Simulation summary

Calculations on Pr4Na2O2Cl9 [P2_1/m, no. 11] with r2SCAN meta-GGA yield a highest phonon frequency of 523 cm-1, a mean phonon frequency of 171 cm-1, a Debye temperature of the mean phonon frequency of 328 K, a widest phonon gap of 81 cm-1, a zero point energy of 31.8 meV/atom and an isochoric specific heat at 298 K of 0.411 J/(g K).
Calculations on CaRuO4 [P-1] with r2SCAN meta-GGA yield a highest phonon frequency of 855 cm-1, a mean phonon frequency of 357 cm-1, a Debye temperature of the mean phonon frequency of 685 K, a widest phonon gap of 240 cm-1, a zero point energy of 66.4 meV/atom and an isochoric specific heat at 298 K of 0.559 J/(g K).
With r2SCAN+rVV10, we obtain for NdRbS2 [R-3m, no. 166] a highest phonon frequency of 287 cm-1, a highest longitudinal phonon frequency at gamma of 287 cm-1, a mean phonon frequency of 153 cm-1, a Debye temperature of the mean phonon frequency of 293 K, a widest phonon gap of 21 cm-1 and a zero point energy of 28.5 meV/atom.
With r2SCAN+rVV10, we obtain for Ba4ZrAs4 [P42/nmc] a highest phonon frequency of 269 cm-1, a highest longitudinal phonon frequency at gamma of 269 cm-1, a mean phonon frequency of 111 cm-1, a Debye temperature of the mean phonon frequency of 212 K, a widest phonon gap of 70 cm-1 and a zero point energy of 20.6 meV/atom.
With r2SCAN meta-GGA, we obtain for Sn2Cr3Se8 [C2/m, no. 12] (remark: may be too low, without LO-TO splitting) a highest phonon frequency of 278 cm-1.
Calculations on NaCs2C6N9 [P6_3/m, no. 176] with r2SCAN meta-GGA yield a highest phonon frequency of 2314 cm-1, a highest longitudinal phonon frequency at gamma of 2314 cm-1, a mean phonon frequency of 572 cm-1, a Debye temperature of the mean phonon frequency of 1098 K, a widest phonon gap of 794 cm-1 and a zero point energy of 106.5 meV/atom.
Calculations on YSb3O9 [P2_1/m, no. 11] with r2SCAN meta-GGA yield a highest phonon frequency of 908 cm-1, a highest longitudinal phonon frequency at gamma of 908 cm-1, a mean phonon frequency of 393 cm-1, a Debye temperature of the mean phonon frequency of 754 K, a widest phonon gap of 12 cm-1 and a zero point energy of 73.1 meV/atom.
With r2SCAN meta-GGA, we obtain for KPd2O3 [R-3m] a highest phonon frequency of 599 cm-1, a highest longitudinal phonon frequency at gamma of 599 cm-1, a mean phonon frequency of 323 cm-1, a Debye temperature of the mean phonon frequency of 620 K, a widest phonon gap of 44 cm-1 and a zero point energy of 60.1 meV/atom.
Calculations on LiTl3F6 [Fm-3m] with r2SCAN meta-GGA yield a highest phonon frequency of 468 cm-1, a mean phonon frequency of 174 cm-1, a Debye temperature of the mean phonon frequency of 334 K, a widest phonon gap of 18 cm-1, a zero point energy of 32.4 meV/atom and an isochoric specific heat at 298 K of 0.313 J/(g K).
Calculations on Ho3TaO7 [C2221] with r2SCAN meta-GGA yield a highest phonon frequency of 900 cm-1, a highest longitudinal phonon frequency at gamma of 900 cm-1, a mean phonon frequency of 328 cm-1, a Debye temperature of the mean phonon frequency of 630 K, a widest phonon gap of 50 cm-1 and a zero point energy of 61.1 meV/atom.
With r2SCAN meta-GGA, we obtain for Ca8P5Cl [I-4, no. 82] a highest phonon frequency of 347 cm-1, a highest longitudinal phonon frequency at gamma of 347 cm-1, a mean phonon frequency of 185 cm-1, a Debye temperature of the mean phonon frequency of 356 K, a widest phonon gap of 0 cm-1 and a zero point energy of 34.5 meV/atom.
With r2SCAN+rVV10, we obtain for C10H8Cl2MnN2 [Pban] a highest phonon frequency of 3175 cm-1, a mean phonon frequency of 1040 cm-1, a Debye temperature of the mean phonon frequency of 1994 K, a widest phonon gap of 1514 cm-1, a zero point energy of 193.3 meV/atom and an isochoric specific heat at 298 K of 0.835 J/(g K).